Within r2SCAN, Al₂Mo₂C in P6₃/mmc is found to have a ΔH_f of -0.16 eV per atom.
Within HSE06, AuRb₂Cl in Cmcm (+1.2% axial strain in the [010] direction) is found to have a lowest optical-branch frequency at the BZ center (negative for an imaginary mode) of 24.74 cm⁻¹.
PdYAs in P6̄2m was studied in r2SCAN, where its bulk resistivity times mean free path along the axis where the product is largest equals 174 ×10⁻¹⁶ Ω m².
Within r²SCAN+rVV10, MnZnTe₂ in P4̄m2 is found to have a c_V(298 K) of 0.256 kJ/(kg K).
TbErP₂O₈ in I4̄m2 was studied in r2SCAN, where its E(VB) − E(VB−1) equals 0.05 eV.
Within r2SCAN, Zn₃Y₂Si in Pmc2₁ is found to have a volume-normalized absorption cross section of a small nanosphere in water (400–700 nm) of 18 μm²/μm³ and a volume-normalized absorption cross section of a small nanosphere in water (700–1350 nm) of 5.4 μm²/μm³.
Pt₆MgSc in P4/mmm was studied in r2SCAN, where its elastic shear modulus equals 92.6 GPa, its Young's modulus equals 242 GPa, its lateral contraction ratio ν equals 0.31, its crystal density equals 16.7 g/cm3, its bulk modulus under hydrostatic loading equals 211 GPa and its universal anisotropy factor A_U equals 0.34.
Interstitial Se in Ca2SiSe4 in Pnma (in the growth that favours it most) was studied in r²SCAN+rVV10 with HSE06 band edges, where its defect formation energy ΔH_D,q (q = +2, E_F = E_V) equals -0.07 eV, its defect formation energy ΔH_D,q (q = +1, E_F = E_V) equals 0.27 eV, its defect formation energy ΔH_D,q (q = 0, E_F = E_V) equals 0.91 eV, its defect formation energy ΔH_D,q (q = -1, E_F = E_V) equals 3.29 eV and its defect formation energy ΔH_D,q (q = -2, E_F = E_V) equals 5.41 eV.
Within r²SCAN+rVV10 with HSE06 band edges, a nitrogen-for-selenium substitution in Ba₂SeS in R3̄m (in the growth regime where the defect forms most readily) is found to have a defect formation energy ΔH_D,q (q = +1, E_F = E_V) of 0.75 eV, a defect formation energy ΔH_D,q (q = 0, E_F = E_V) of 1.61 eV and a defect formation energy ΔH_D,q (q = -1, E_F = E_V) of 3.41 eV.
Within r²SCAN+rVV10, the (011) surface of Ag2CrTe4 in Imma (ending in half a plane of Ag over Ag and 2 Te) is found to have a shift of the outer Ag atoms toward the vacuum, relative to the slab midplane of -0.54 Å.
Electrons in Tl2PtCl6 in Fm-3m was studied in HSE06+SOC, where its Seebeck coefficient at 600 K and a carrier concentration of 1e+18 cm⁻³ equals -620 μV K⁻¹, its Seebeck coefficient at 600 K and a carrier concentration of 1e+19 cm⁻³ equals -422 μV K⁻¹, its Seebeck coefficient at 600 K and a carrier concentration of 1e+20 cm⁻³ equals -230 μV K⁻¹ and its Seebeck coefficient at 600 K and a carrier concentration of 1e+21 cm⁻³ equals -76 μV K⁻¹.
Electrons as charge carriers in m-VLaO₄ was studied in r²SCAN+SOC (remark: The electrons are so heavy that they may hop rather than move in bands, which the calculation assumes), where its Seebeck coefficient at 300 K and a carrier concentration of 1e+18 cm⁻³ equals -767 μV K⁻¹, its Seebeck coefficient at 300 K and a carrier concentration of 1e+19 cm⁻³ equals -569 μV K⁻¹, its Seebeck coefficient at 300 K and a carrier concentration of 1e+20 cm⁻³ equals -370 μV K⁻¹ and its Seebeck coefficient at 300 K and a carrier concentration of 1e+21 cm⁻³ equals -172 μV K⁻¹.